DFT results

Formula & Symmetry & Case & Theory & Remark & Work function [eV] \\
\hline
CoZnIn$_{2}$ intermetallic & P4$_{2}$/mnm & (111)-oriented surface, treated as non-magnetic & r²SCAN & - & 4.1 \\
InSn$_{3}$Bi intermetallic & P2$_{1}$/m & (201)-oriented surface & r2SCAN+rVV10 & - & 4.2 \\
V$_{5}$Co$_{8}$ intermetallic & R$\bar{3}$m & (10$\bar{1}$1)-oriented surface, 11.8-Å-thick slab & GGA-PBEsol & doubtful & 4.6 \\
LaAuIn intermetallic & P$\bar{6}$2m & (11$\bar{2}$1)-oriented surface, top layer a half layer of AuIn, then 2 Au & r²SCAN & - & 3.5 \\
nickel phosphide (Ni$_{5}$P$_{2}$) & P6$_{3}$cm & (10$\bar{1}$1)-oriented surface, top layer Ni, then P (out of NiP), Ni and Ni & r²SCAN & - & 4.9 \\
Hf$_{6}$CoGa$_{2}$ intermetallic & P$\bar{6}$2m & (0001)-oriented surface, top layer Hf$_{3}$Co, then Hf$_{3}$Ga$_{2}$ & r²SCAN & - & 3.5 \\
niobium molybdenum sulfide (NbMoS$_{4}$) & Cm & isolated sheet, layer count 1 & r2SCAN+rVV10 & - & 6.2 \\
Y2NiIr3 & R-3m & (01-15) surface, no spin & r²SCAN & - & 3.8 \\
mercury indium telluride (Hg$_{2}$In$_{5}$Te$_{2}$) & Cmce & (100)-oriented surface & r2SCAN+rVV10 & - & 4.6 \\
hexagonal MnNiGe & - & (10$\bar{1}$0)-oriented surface, top layer a half layer of Mn, then NiGe & r²SCAN & - & 4.3 \\
lanthanum thorium oxide (La$_{2}$Th$_{3}$O) & C2/m & (31$\bar{1}$)-oriented surface & r²SCAN & - & 3.4 \\
Mg$_{2}$Ni$_{3}$Zn intermetallic & P6$_{3}$/mmc & (10$\bar{1}$2)-oriented surface, treated as non-magnetic & r²SCAN & - & 3.9 \\
Al$_{10}$Fe$_{2}$Ce(111) surface & Cmcm, #63 & outermost layer 0.5 Al (out of 2 Al), subsurface Al, Al, Al, Al, 2 Fe, Al, Al, Al, Al, 2 Al and 2 Al & r²SCAN & - & 4.3 \\
La$_{2}$Au$_{4}$GeSi$_{3}$ & P$\bar{4}$m2 & (001)-oriented surface, top layer La, then Si & r²SCAN & - & 2.2 \\
Fe$_{2}$Al$_{3}$ intermetallic & I4/mmm & (101)-oriented surface, top layer a half layer of Al, then Al and Al & r²SCAN & - & 3.9 \\
hafnium vanadium tin selenide (Hf$_{2}$VSnSe$_{8}$) & P2/m & isolated sheet, layer count 1 & rVV10 & not the ground state & 5.8 \\
ZnIr$_{2}$B$_{2}$(101) surface & I4/mmm, #139 & outermost layer a half layer of Zn, subsurface B & r²SCAN & - & 4.7 \\
strontium platinum copper silicide (SrPt$_{2}$CuSi$_{2}$) & P$\bar{3}$m1 & (10$\bar{1}$0)-oriented surface, 3.6-Å-thick slab & r²SCAN & - & 4.3 \\
LiO3 & Imm2 & (010) surface, 5.0 Å film & TASK & doubtful & 6.3 \\
Pt4Pd3 & Immm & (010) surface, 7.8 Å film & GGA-PBEsol & - & 5.5 \\
DyScSb & P4/nmm & (100) surface, ending in DyScSb over DyScSb & r2SCAN+rVV10 & - & 3.5 \\
CmAs & - & (001) film, about 12 Å thick, with Er for the outermost Cm & PBEsol+U & - & 4.1 \\
scandium copper zinc silicide (Sc$_{3}$CuZn$_{3}$Si$_{2}$) & P$\bar{6}$2m & (10$\bar{1}$0)-oriented surface, 22.1-Å-thick slab & r2SCAN+D3(BJ) & - & 3.4 \\
HfTeSe$_{4}$ & - & $\mathrm{Y_{Hf}}$ in a sheet, dopant: Y, 25% & GGA-PBEsol & - & 5.8 \\
yttrium copper antimonide (YCuSb$_{2}$) & P4/nmm & (100)-oriented surface, 10.6-Å-thick slab & r²SCAN & - & 4.4 \\
lanthanum tin silicide (La$_{3}$SnSi) & Cmmm & (131)-oriented surface & r²SCAN & - & 3.0 \\
Mn$_{2}$FeAl intermetallic & Pmmm & (100)-oriented surface, top layer MnFe, then MnAl & r²SCAN & - & 4.1 \\
Cu$_{3}$AsO$_{4}$ & P$\bar{4}$3m & (111)-oriented surface, top layer a half layer of O, then Cu$_{3}$As & r²SCAN & - & 5.0 \\
palladium phosphide (Pd$_{4}$P) & Cmmm & (131)-oriented surface & r²SCAN & - & 5.0 \\
PaAl3 & Pm-3m & (221) surface & r²SCAN & - & 3.8 \\
strontium bismuth oxide (Sr$_{7}$Bi$_{3}$O$_{2}$) & I4/mmm & (101)-oriented surface & r2SCAN+rVV10 & - & 2.8 \\
hafnium niobium molybdenum carbide (HfNb$_{2}$MoC$_{4}$) & C2/m & (010)-oriented surface, 6.3-Å-thick slab & HSE12s & - & 3.9 \\